Calculated properties

SrNiPdGa2 [I-4m2] / DFT (r2SCAN) / strontium 4d density of states at the Fermi energy per eV per strontium atom: 0.43 / nickel 3d density of states at the Fermi energy per eV per nickel atom: 0.80 / palladium 4d density of states at the Fermi energy per eV per palladium atom: 0.28 / gallium 4s density of states at the Fermi energy per eV per gallium atom: 0.056 / gallium 4p density of states at the Fermi energy per eV per gallium atom: 0.58
Hf3CoPd2Al3 [P-62m] / DFT (r2SCAN) / hafnium 5d density of states at the Fermi energy per eV per hafnium atom: 0.75 / cobalt 3d density of states at the Fermi energy per eV per cobalt atom: 1.10 / palladium 4d density of states at the Fermi energy per eV per palladium atom: 0.19 / aluminum 3p density of states at the Fermi energy per eV per aluminum atom: 0.52
CaAg5Sn2 [Immm] / DFT (r2SCAN) / calcium 3d density of states at the Fermi energy per eV per calcium atom: 0.36 / silver 4d density of states at the Fermi energy per eV per silver atom: 0.058 / tin 5s density of states at the Fermi energy per eV per tin atom: 0.043 / tin 5p density of states at the Fermi energy per eV per tin atom: 0.73
Y2SiB3 [Fmmm] / DFT (r2SCAN) / yttrium 4d density of states at the Fermi energy per eV per yttrium atom: 0.51 / silicon 3p density of states at the Fermi energy per eV per silicon atom: 0.082 / boron 2p density of states at the Fermi energy per eV per boron atom: 0.097
Nb2Co2Pt [P4/mbm] / DFT (r2SCAN) / niobium 4d density of states at the Fermi energy per eV per niobium atom: 0.41 / cobalt 3d density of states at the Fermi energy per eV per cobalt atom: 0.43 / platinum 5d density of states at the Fermi energy per eV per platinum atom: 0.21
η-carbide-type Ti4Ir2O / DFT (r2SCAN) / titanium 3d density of states at the Fermi energy per eV per titanium atom: 1.07 / iridium 5d density of states at the Fermi energy per eV per iridium atom: 0.50 / oxygen 2p density of states at the Fermi energy per eV per oxygen atom: 0.040
VCoAl2 [P4/mmm] / DFT (r2SCAN) / vanadium 3d density of states at the Fermi energy per eV per vanadium atom: 0.83 / cobalt 3d density of states at the Fermi energy per eV per cobalt atom: 0.42 / aluminum 3p density of states at the Fermi energy per eV per aluminum atom: 0.099
VAu [C2/m] / DFT (r2SCAN) / vanadium 3d density of states at the Fermi energy per eV per vanadium atom: 0.82 / gold 5d density of states at the Fermi energy per eV per gold atom: 0.091
BiReO4 [Cmcm] / DFT (r2SCAN) / bismuth 6s density of states at the Fermi energy per eV per bismuth atom: 0.001 / bismuth 6p density of states at the Fermi energy per eV per bismuth atom: 0.059 / rhenium 5d density of states at the Fermi energy per eV per rhenium atom: 0.63 / oxygen 2p density of states at the Fermi energy per eV per oxygen atom: 0.070
LuNiGa4 [Cmcm] / DFT (r2SCAN) / lutetium 5d density of states at the Fermi energy per eV per lutetium atom: 0.40 / lutetium 4f density of states at the Fermi energy per eV per lutetium atom: 0.002 / nickel 3d density of states at the Fermi energy per eV per nickel atom: 0.28 / gallium 4s density of states at the Fermi energy per eV per gallium atom: 0.046 / gallium 4p density of states at the Fermi energy per eV per gallium atom: 0.18
PrNi2P2 [I4/mmm] / DFT (r2SCAN) / praseodymium 5d density of states at the Fermi energy per eV per praseodymium atom: 0.33 / nickel 3d density of states at the Fermi energy per eV per nickel atom: 0.42 / phosphorus 3p density of states at the Fermi energy per eV per phosphorus atom: 0.20
NiCu4Zn15 [P4/mmm] / DFT (r2SCAN) / nickel 3d density of states at the Fermi energy per eV per nickel atom: 0.38 / copper 3d density of states at the Fermi energy per eV per copper atom: 0.045 / zinc 3d density of states at the Fermi energy per eV per zinc atom: 0.005
Sc4AuIn3 [P4/mmm] / DFT (r2SCAN) / scandium 3d density of states at the Fermi energy per eV per scandium atom: 0.97 / gold 5d density of states at the Fermi energy per eV per gold atom: 0.10 / indium 5s density of states at the Fermi energy per eV per indium atom: 0.027 / indium 5p density of states at the Fermi energy per eV per indium atom: 0.21
LaMgAgGa [F-43m] / DFT (r2SCAN) / lanthanum 5d density of states at the Fermi energy per eV per lanthanum atom: 0.67 / lanthanum 4f density of states at the Fermi energy per eV per lanthanum atom: 0.10 / silver 4d density of states at the Fermi energy per eV per silver atom: 0.042 / gallium 4s density of states at the Fermi energy per eV per gallium atom: 0.024 / gallium 4p density of states at the Fermi energy per eV per gallium atom: 0.49
Zr2CoBi [P21/m] / DFT (r2SCAN) / zirconium 4d density of states at the Fermi energy per eV per zirconium atom: 0.67 / cobalt 3d density of states at the Fermi energy per eV per cobalt atom: 0.53 / bismuth 6s density of states at the Fermi energy per eV per bismuth atom: 0.009 / bismuth 6p density of states at the Fermi energy per eV per bismuth atom: 0.14
Ni19Si12 [C2] / DFT (r2SCAN) / nickel 3d density of states at the Fermi energy per eV per nickel atom: 0.55 / silicon 3p density of states at the Fermi energy per eV per silicon atom: 0.32
V3W2Si3 [Ibam] / DFT (r2SCAN) / vanadium 3d density of states at the Fermi energy per eV per vanadium atom: 1.10 / tungsten 5d density of states at the Fermi energy per eV per tungsten atom: 0.65 / silicon 3p density of states at the Fermi energy per eV per silicon atom: 0.10
V2O(BO3) [P2_1/c] / r²SCAN+U / vanadium 3d density of states at the Fermi energy per eV per vanadium atom: 1.08 / boron 2p density of states at the Fermi energy per eV per boron atom: 0.019 / oxygen 2p density of states at the Fermi energy per eV per oxygen atom: 0.070
Co4Pt [Imma] / DFT (r2SCAN) / cobalt 3d density of states at the Fermi energy per eV per cobalt atom: 0.63 / platinum 5d density of states at the Fermi energy per eV per platinum atom: 0.20
PtV5Te12 [Cm] / r²SCAN+rVV10 / platinum 5d density of states at the Fermi energy per eV per platinum atom: 0.12 / vanadium 3d density of states at the Fermi energy per eV per vanadium atom: 0.80 / tellurium 5s density of states at the Fermi energy per eV per tellurium atom: 0.007 / tellurium 5p density of states at the Fermi energy per eV per tellurium atom: 0.31
Ti2TaC2 [C2/c] / DFT (r2SCAN) / titanium 3d density of states at the Fermi energy per eV per titanium atom: 0.62 / tantalum 5d density of states at the Fermi energy per eV per tantalum atom: 0.51 / carbon 2p density of states at the Fermi energy per eV per carbon atom: 0.097
Ba2InBiAs [P2_1/m] / r²SCAN+rVV10 / arsenic 4p density of states at the Fermi energy per eV per arsenic atom: 0.24
Mg4Ag3Ga5 [P-1] / DFT (r2SCAN) / silver 4d density of states at the Fermi energy per eV per silver atom: 0.047 / gallium 4s density of states at the Fermi energy per eV per gallium atom: 0.082 / gallium 4p density of states at the Fermi energy per eV per gallium atom: 0.35
CaMgPtSn [Cmc2_1] / DFT (r2SCAN) / calcium 3d density of states at the Fermi energy per eV per calcium atom: 0.32 / platinum 5d density of states at the Fermi energy per eV per platinum atom: 0.15 / tin 5s density of states at the Fermi energy per eV per tin atom: 0.029 / tin 5p density of states at the Fermi energy per eV per tin atom: 0.39
La4PTe3 [Cmmm] / r²SCAN+rVV10 / lanthanum 5d density of states at the Fermi energy per eV per lanthanum atom: 0.72 / lanthanum 4f density of states at the Fermi energy per eV per lanthanum atom: 0.13 / phosphorus 3p density of states at the Fermi energy per eV per phosphorus atom: 0.046 / tellurium 5s density of states at the Fermi energy per eV per tellurium atom: 0.003 / tellurium 5p density of states at the Fermi energy per eV per tellurium atom: 0.066
Sr3Ni2Cu4P6 [Immm] / DFT (r2SCAN) / strontium 4d density of states at the Fermi energy per eV per strontium atom: 0.19 / nickel 3d density of states at the Fermi energy per eV per nickel atom: 0.65 / copper 3d density of states at the Fermi energy per eV per copper atom: 0.16 / phosphorus 3p density of states at the Fermi energy per eV per phosphorus atom: 0.42
Ca2PdAu [P2_1/m] / DFT (r2SCAN) / calcium 3d density of states at the Fermi energy per eV per calcium atom: 0.26 / palladium 4d density of states at the Fermi energy per eV per palladium atom: 0.078 / gold 5d density of states at the Fermi energy per eV per gold atom: 0.030
MgRh2Ge2 [P2_1/m] / DFT (r2SCAN) / rhodium 4d density of states at the Fermi energy per eV per rhodium atom: 0.61 / germanium 4s density of states at the Fermi energy per eV per germanium atom: 0.052 / germanium 4p density of states at the Fermi energy per eV per germanium atom: 0.33
Y4SbSe2 [Cmcm] / r²SCAN+rVV10 / yttrium 4d density of states at the Fermi energy per eV per yttrium atom: 0.81 / antimony 5s density of states at the Fermi energy per eV per antimony atom: 0.012 / antimony 5p density of states at the Fermi energy per eV per antimony atom: 0.052 / selenium 4p density of states at the Fermi energy per eV per selenium atom: 0.060
Pd8AgAs2 [Cm] / DFT (r2SCAN) / palladium 4d density of states at the Fermi energy per eV per palladium atom: 0.34 / silver 4d density of states at the Fermi energy per eV per silver atom: 0.090 / arsenic 4s density of states at the Fermi energy per eV per arsenic atom: 0.097 / arsenic 4p density of states at the Fermi energy per eV per arsenic atom: 0.42
Mn2Pt9Ga [P4/mmm] / DFT (r2SCAN) / manganese 3d density of states at the Fermi energy per eV per manganese atom: 0.23 / platinum 5d density of states at the Fermi energy per eV per platinum atom: 0.82 / gallium 4s density of states at the Fermi energy per eV per gallium atom: 0.098 / gallium 4p density of states at the Fermi energy per eV per gallium atom: 0.087
Nb2NiPt9 [P4/mmm] / DFT (r2SCAN) / niobium 4d density of states at the Fermi energy per eV per niobium atom: 0.27 / nickel 3d density of states at the Fermi energy per eV per nickel atom: 1.53 / platinum 5d density of states at the Fermi energy per eV per platinum atom: 0.37